DFT results

Q: What does PET-OMAD-S (machine-learned potential) give for layered perovskite Na2La2Ti3O10?
A: The unit cell volume (Z = 2) is 421.9 Å³.

Q: What does PET-OMat-S (machine-learned potential) give for SrScS2 in P4/mmm?
A: The unit cell volume is 90.24 Å³ and the number of atoms in the cell is 4.

Task: estimate the revPBE+D3 result for orthorhombic osmium diboride in Pmmn.
Answer: unit cell volume 53.76 Å³ and number of formula units Z 2

Q: What does r2SCAN+U give for CoMn2O5 in Cmcm?
A: The unit cell volume (32 atoms) is 339.2 Å³.

Task: estimate the r2SCAN+rVV10 result for monoclinic Sr3Ni2Sb4 in C2/m.
Answer: unit cell volume 490.1 Å³ and number of formula units Z 2

Q: What does r2SCAN+rVV10 give for orthorhombic TaNbWC3 in Fmm2?
A: The unit cell volume is 260.3 Å³, the number of formula units Z is 4 and the volume per atom is 10.85 Å³.

Task: estimate the optB88-vdW result for monoclinic Sr2Sn4Te5S in C2/m.
Answer: unit cell volume 818.8 Å³ and number of formula units Z 2

Q: What does EAM (force field) give for monoclinic Fe2Pt2PdNi in Cm?
A: The unit cell volume is 154.1 Å³, the number of atoms in the cell is 12 and the volume per atom is 12.84 Å³.

Q: What does HSE06+D3 give for tetragonal magnesium indium selenide (MgIn2Se4) in P-42m?
A: The unit cell volume is 197.4 Å³ and the number of atoms in the cell is 7.

Task: estimate the GGA-PBEsol result for cubic perovskite PbSnO3 in Pm-3m.
Answer: unit cell volume (Z = 1) 67.69 Å³

Task: estimate the r²SCAN result for cubic FeBe3 in Pm-3m.
Answer: unit cell volume (Z = 1) 34.12 Å³

Task: estimate the SevenNet-0 (machine-learned potential) result for monoclinic TaNbV2O10 in Pm.
Answer: unit cell volume (14 atoms) 188.8 Å³

Q: What does PET-OMat-S+D3(BJ) (machine-learned potential) give for monoclinic antimony selenide (Sb2Se3) in C2/m?
A: The unit cell volume (20 atoms) is 534.8 Å³ and the volume per atom is 26.74 Å³.

Task: estimate the r2SCAN+rVV10 result for orthorhombic Tl3OI in Pnma.
Answer: unit cell volume 626.8 Å³ and number of atoms in the cell 20

Q: What does r2SCAN+rVV10 give for monoclinic Ge2TeS6 in P21/c?
A: The unit cell volume (Z = 4) is 919.1 Å³.

Task: estimate the MACE-MPA-0 (machine-learned potential) result for cubic Y3GaN4 in Pm-3m.
Answer: unit cell volume (8 atoms) 111.2 Å³ and volume per atom 13.90 Å³

Task: estimate the SevenNet-0 (machine-learned potential) result for orthorhombic ZnHfO3 in Amm2.
Answer: unit cell volume (10 atoms) 174.8 Å³

Q: What does r²SCAN give for YbPdBi in F-43m?
A: The unit cell volume (Z = 4) is 301.1 Å³.

Task: estimate the GGA-PBEsol result for monoclinic NbSbO5 in Cc.
Answer: unit cell volume 331.0 Å³, number of formula units Z 4 and volume per atom 11.82 Å³

Q: What does LDA give for hexagonal NbRuPd in P63/mmc?
A: The unit cell volume (Z = 2) is 88.56 Å³.

Q: What does PET-OMAD-S (machine-learned potential) give for rhombohedral CdHg3SeTe3 in R3m?
A: The unit cell volume (hexagonal axes, 24 atoms) is 792.5 Å³.

Task: estimate the MACE-MPA-0 (machine-learned potential) result for monoclinic La2ZnPtO6 in C2/m.
Answer: unit cell volume 260.6 Å³, number of atoms in the cell 20 and volume per atom 13.03 Å³

Task: estimate the PBEsol+SOC result for rhombohedral BST50 (BaSrTi2O6) in R3m.
Answer: unit cell volume (hexagonal axes) 367.4 Å³ and number of atoms in the cell 30

Q: What does r2SCAN+rVV10 give for monoclinic PbHf2SnSe2S4 in P21/c?
A: The unit cell volume is 977.6 Å³ and the number of formula units Z is 4.